{"compound": "C4 Ta1 Zr3", "space_group": "Pm-3m", "method": "r2SCAN meta-GGA", "unit-cell volume (Z = 1) [Å³]": 100.0, "volume per atom [Å³]": 12.50}